First-principles data

With DFT-r2SCAN, we obtain for CrRuRh2 (Pmm2) (remark: metallic, and in good metals electrons carry most of the heat) a K/μ of 1.82, a longitudinal sound velocity vL of 6.23 km s⁻¹, a S-wave velocity VS of 3.51 km s⁻¹, a Debye-averaged speed of sound of 3.91 km s⁻¹, a TD of 489 K and a minimum phonon thermal conductivity of 1.3 W/(m·K).

Calculations on Sn2CoCu4Ag (Pmm2, No. 25) (ε_biax = -2% in the (010) plane) with DFT-r2SCAN yield a mean atomic volume of 14.8 A^3/atom.

Calculations on Hf2IrGe (P21/m) with DFT-r2SCAN yield a bare intraband plasma frequency ħω_p of 3.96 eV, a lowest principal unscreened plasma frequency of 3.33 eV, a lowest bulk plasmon energy of 17.97 eV, a solar-weighted absorptance of an optically thick sample of 47 %, a visible light transmittance of a 10 nm film of 27 % and a spectral width of the hyperbolic regime of 0.00 eV.

With r2SCAN+rVV10, we obtain for CdRbP (P-6m2, No. 187) a mean atomic volume of 29.6 A^3/atom.

Calculations on a chemically disordered alloy of AlAs0.246P0.754 (F-43m, No. 216) with DFT-HSE06 yield a calculated band gap of 2.20 eV.

With r2SCAN+U, we obtain for Mn12O7F17 (P1, No. 1) an electron effective mass along [1−10] of 4.0 m_0.

Calculations on CuCd2Pt3 (P-3m1, No. 164) with DFT-PBEsol yield an elastic stiffness constant C33 of 284.7 GPa, an elastic stiffness constant C44 of 46.58 GPa, a Poisson's ratio from the Hill-averaged bulk and shear moduli of 0.369, a polycrystalline longitudinal sound velocity of 4.053 km s⁻¹, a polycrystalline transverse sound velocity of 1.848 km s⁻¹ and a Debye temperature from elastic constants of 248.3 K.

With HSE06+SOC, we obtain for holes in NaNbS2 (P63/mmc) a maximum PF/τ at 600 K of 21 ×10¹⁰ W/(m K² s) and a maximum PF/τ at 900 K of 39 ×10¹⁰ W/(m K² s).

Calculations on PdBaS2 (Cmcm, No. 63) with r2SCAN+rVV10 yield a magnitude of the S quadrupole coupling constant of 21.3 MHz and a highest-frequency S NQR line of 10.7 MHz.

With MACE-MPA-0 (machine-learned potential), we obtain for antiperovskite InCo3N a lowest optical-branch frequency at the BZ center (negative for an imaginary mode) of 104.0 cm-1.

With r2SCAN+SOC, we obtain for V2MnRh3 (Cmmm) an orbital magnetic moment of vanadium with spins along the b axis of -0.013 μB and a mL(V) with spins along the c direction of -0.005 μB.

Calculations on PtTeS (C2/m, No. 12) with r2SCAN+rVV10 yield an imaginary dielectric function ε2 (interband only) at 3 eV of 16 and an imaginary dielectric function ε2 (interband only) at 5 eV of 7.2.

With M06-HF, we obtain for AlGa2ScN4 (I-4, No. 82) a calculated band gap of 9.78 eV.

Calculations on Al3Sc5N8 (P4mm, No. 99) with optB88-vdW (remark: doubtful: it includes the strain energy of another functional's geometry) yield a formation energy per atom of -1.82 eV/atom.

Calculations on Ca6AsP2I3 (C2/m, No. 12) with r2SCAN+rVV10 yield an incompressibility of 37 GPa.

With r2SCAN+rVV10 with HSE06 band edges, we obtain for InP(110) on top of Ba4Ta2O9(0001), coincidence cell 2 a valence band lineup (film measured from the substrate) of 2.08 eV and a conduction band lineup (film measured from the substrate) of -2.13 eV.